Calculated properties

MoZrO5 (No. 15); DD-RSH-CAM with spin-orbit coupling; calculated DD-RSH-CAM minimum direct gap minus fundamental gap 0.03 eV
CdCaBaP2 (No. 36); PBEsol; bulk modulus 50 GPa
IrLa3Ge3 (No. 12); r2SCAN; fractional change in magnetic moment per fractional change in volume 0.25; modulus of hydrostatic compression 75.8 GPa
Ca2InBiAs (P21/m); r2SCAN+rVV10; ε2 at 3 eV excluding the intraband (Drude) term 11; ε2 at 5 eV excluding the intraband (Drude) term 7.9
Sc4SiS3 (No. 139); r2SCAN; Bader volume averaged over Sc sites 10.9 Å³; Bader volume averaged over Si sites 28.4 Å³; Bader volume averaged over S sites 25.1 Å³
MgTiO4B (No. 14); r2SCAN+U; mean Bader charge on magnesium atoms 1.77 e; mean Bader charge on titanium atoms 2.05 e; mean Bader charge on boron atoms 2.41 e; mean Bader charge on oxygen atoms -1.56 e
cubic K2LiAlF6 (Fm-3m); r2SCAN; F_vib(50 K) 53 meV/atom; F_vib(100 K) 51 meV/atom; F_vib(200 K) 41 meV/atom; F_vib(298 K) 21 meV/atom; F_vib(600 K) -77 meV/atom; F_vib(1000 K) -265 meV/atom
PbHg2SnS4 (Pmmm); r2SCAN; D_calc 7.678 g cm⁻³; average nearest-neighbor distance 2.824 Å; unit-cell edge length a 4.020 Å; cell length b 5.690 Å; unit-cell edge length c 8.087 Å; mean distance d_avg of the 6 nearest atoms from the Hg site 2.849 Å
Sn6NiCo (No. 12); r2SCAN; C11 147 GPa; C12 43.9 GPa; C13 48.8 GPa; C22 129 GPa; C23 62.2 GPa; C33 127 GPa
CaSiP2 (I-42d); r2SCAN; linear pressure coefficient of Eg -48.5 meV/GPa; calculated volume deformation potential of the band gap aV 2.47 eV; calculated aV (lowest direct gap) 5.64 eV; modulus of hydrostatic compression 50.9 GPa
trisilver phosphate (Ag3PO4) (No. 121); r2SCAN; electron eff. mass (ab plane) 0.39 m0; electron mass parallel to the c-axis 0.44 m0
AgPd5Te (No. 123); r2SCAN; unscreened Drude ħω_p 5.01 eV; lowest unscreened intraband plasma energy over electric-field directions 4.53 eV; plasmonic quality factor −ε1/ε2 at 633 nm 0.34; αs (opaque sample) 35 %; visible light transmission (VLT) through a 10 nm film 24 %; mean imaginary part of the interband dielectric function from 800 to 2500 nm 39
NbCu2CsTe4 (No. 33); r2SCAN+rVV10; minimum Cu–Te interatomic distance 2.59 Å; minimum Nb–Te interatomic distance 2.62 Å; minimum Cs–Te interatomic distance 3.76 Å
scandium orthoniobate (ScNbO4) (No. 80); HSE06; net magnetic moment μ 0.00 μ_B/atom
YHfPd6 (P4/mmm); r2SCAN; mean imaginary part of the interband dielectric function from 800 to 2500 nm 4.2
samarium(0001)/gallium fluoride (0001) interface; r2SCAN+rVV10; minimum interfacial distance 2.26 Å
ordered Mg0.5Cd0.5S (No. 31); r2SCAN; energy above the hull (EAH) 89 meV/atom; E_coh 3.33 eV per atom; D_calc 3.79 g cm⁻³
ordered Ga0.2Al0.8As0.8Sb0.2 (No. 119); PBEsol; S-wave velocity of the polycrystalline material 2.994 km/s; elastic Debye temperature θD 343.4 K
Pd3TeSe5 (No. 156); BEEF-vdW; volume 21.9 Å³/atom
Tl2GeAs2S6 (No. 147); r2SCAN+rVV10; energy above the hull (EAH) 33 meV/atom; E_coh 3.36 eV per atom; D_calc 5.23 g cm⁻³; formation energy with SOC -0.294 eV per atom
In5AuPd6 (No. 71); r2SCAN; unscreened Drude ħω_p 7.09 eV; lowest unscreened intraband plasma energy over electric-field directions 6.90 eV; position of the lowest plasmon resonance 11.32 eV; plasmonic quality factor −ε1/ε2 at 633 nm 1.3; αs (opaque sample) 28 %; visible light transmission (VLT) through a 10 nm film 56 %
NiVLaP2 (No. 119); r2SCAN; occupied Ni 3d band center relative to the Fermi level -2.27 eV; per-atom electron population of the occupied P(3p) states 3.8; occupied P 3p band center relative to the Fermi level -4.01 eV
Ta5Nb2MoC8 (Pm); PBEsol; volume 11.2 Å³/atom
Na6P4O10·4H2O (No. 2); r2SCAN; frequency of the highest polar LO mode 3615 cm⁻¹